DFT results

Crystal; Space group; Case; Functional; Remark; Result
CsVMoO6; P3; -; DFT-r2SCAN; -; calculated band gap 3.18 eV
GdMnSi; P4/nmm, no. 129; -; r²SCAN+rVV10; -; volume 19.6 Å³/atom
ordered Mg0.5Cd0.5Te; Pmc21, no. 26; (010) surface, terminated by CdTe over MgTe; r²SCAN+rVV10; -; surface energy 0.35 J/m2
InGa3PSb2As; Pmm2; -2% uniaxial strain along [001]; r²SCAN+D3(BJ)-ATM; -; volume 25.9 Å³/atom
Ba3SiBr2; Immm; -; r²SCAN+rVV10; -; "states at the Fermi level per eV per atom of its element (Ba 5d) 0.085; states at the Fermi level per eV per atom of its element (Si 3p) 0.33; states at the Fermi level per eV per atom of its element (Br 4p) 0.002"
Bi3SbAs2; P3m1, no. 156; -; DFT-r2SCAN; -; net magnetic moment 0.00 μB/atom
Ta4Ru5Ga; P4/mmm; -; DFT-r2SCAN; -; "field gradient Vzz (Ga) -3.03 ×10²¹ V/m²; field gradient's asymmetry (Ga) 0.00; quadrupole coupling size (Ga) 12.5 MHz; highest NQR line (Ga) 6.26 MHz"
Sc2TiRh5B2; P4/mbm; -; r²SCAN+SOC; The undoped crystal's own electrons and holes change the coefficient by 10 μV/K or more up to 10²¹ per cm³ at 300 K, up to 10²¹ at 600 K and up to 10²¹ at 900 K, and the second set's often at heavier doping and lower temperature too. Those values, of which some even have their sign reversed, hang on the overlap, and on giving electrons and holes the same relaxation time. r2SCAN can close a real gap; "undoped conductivity over relaxation time (300 K) 230 ×10¹⁸ per Ω m s; undoped conductivity over relaxation time (600 K) 230 ×10¹⁸ per Ω m s; undoped conductivity over relaxation time (900 K) 230 ×10¹⁸ per Ω m s"
LaCrSe3; Pnma; -; DFT-r2SCAN; -; "energy above hull 0.0 meV/atom; cohesive energy 4.60 eV/atom; density 6.23 g/cm³"
CuNi2Mn3(PO4)6; P1; -; r²SCAN+U; -; "nearest neighbours (P–O) 1.50 Å; nearest neighbours (Mn–O) 1.84 Å; nearest neighbours (Cu–O) 1.91 Å; nearest neighbours (Ni–O) 2.05 Å"
CaCu3O4; Pm-3n, no. 223; -; r²SCAN+U; -; "largest atomic moment 0.59 μB; magnetisation 0.00 T; lead of parallel spins over the best other order -74 meV per magnetic atom"
Rh2Ga2Ge; P-3m1, no. 164; -; DFT-r2SCAN; -; "interband ε2 (3 eV) 13; interband ε2 (5 eV) 9.8"
4H-SnSe2; P63mc, no. 186; at 600 K; r²SCAN+rVV10; -; "median free path (heat carriers) 16 nm; median speed (heat carriers) 2.2 km/s; median lifetime (heat carriers) 5.0 ps"
Cd3WN4; I-42m, no. 121; -; r²SCAN+SOC; -; calculated band gap 1.28 eV
B33 ZrNi; -; -; DFT-r2SCAN; -; resistivity times mean free path along worst axis 20.0 ×10⁻¹⁶ Ω m²
ordered Na1.5Li0.5NpO3; P-1, no. 2; -; DFT-HSE06; -; calculated least direct gap 3.29 eV
Ag8GeS6; Pmn21, no. 31; -; DFT-r2SCAN; -; mean electron effective mass 0.15 m_e
DyMoC2; Pnma, no. 62; -; DFT-r2SCAN; -; volume 12.9 Å³/atom
Ti2VB6; P6/mmm, no. 191; -; DFT-r2SCAN; -; "interband ε2 (3 eV) 13; interband ε2 (5 eV) 9.1"
HfNiGe; P-6m2, no. 187; -; OFR2; -; density of states within about 0.4 eV of the Fermi level 0.494 states/eV per atom
RbCu2SnF8; P-1, no. 2; -; r²SCAN+U; -; calculated band gap 0.00 eV
Ta3WMo4; P4/mmm; -; DFT-r2SCAN; -; "interband ε2 (0.5 eV) 42; interband ε2 (0.75 eV) 31; interband ε2 (1 eV) 29; interband ε2 (1.25 eV) 32; interband ε2 (1.5 eV) 28; interband ε2 (2 eV) 18"
Ca3Ni3Zn8; Immm, no. 71; -; DFT-r2SCAN; -; "absorption of a small sphere in water (400 to 700 nm) 19 μm²/μm³; absorption of a small sphere in water (700 to 1350 nm) 4.4 μm²/μm³"
amorphous Hf40Zr26Al18Ta16 oxide; -; -; DFT-r2SCAN; a learned potential made the glass; static dielectric constant 18.903